First-principles data

Within r2SCAN with HSE06 band edges, Pt2Si on InGaP2(110) (remark: this method failed a lab check: a barrier's change between two contacts on one III–V crystal; this method failed a lab check: a barrier's change between two nitrides or other such compounds on Si or Ge) is found to have a ΦBn of 0.955 eV and a ΦBp of 0.778 eV. ZrVSi on GaP(110) was studied in r2SCAN with HSE06 band edges (remark: this method failed its lab check), where its ΦBn equals 1.20 eV and its ΦBp equals 1.03 eV. Within r2SCAN+rVV10 with HSE06 band edges, P-3m1 PtSe2(0001) on Pnma LaBO3(100) (remark: this method failed a lab check: a barrier's change between two metals on one substrate) is found to have a ΦBn of 4.39 eV and a ΦBp of 2.34 eV. Within r2SCAN with hybrid band edges, a 4H-SiC channel with a Hf2P2O9 dielectric (remark: a learned potential made the glass; this method failed a lab check: barrier for electrons) is found to have a conduction band offset (CBO, Hf2P2O9 minus 4H-SiC) of 2.711 eV.